Simulation summary

Crystal & Symmetry & Method & Result \\
\hline
Ce2Ni5B4 & C2/m, monoclinic & DFT-r2SCAN & calculated bandgap 0.00 eV \\
P42/nmc ZrO2(001) on P-1 HfZrO4(001) [baddeleyite (001)] & - & r2SCAN+rVV10 with HSE06 band edges & valence band lineup (ZrO2 measured from HfZrO4) -0.59 eV; conduction band lineup (ZrO2 measured from HfZrO4) -0.27 eV \\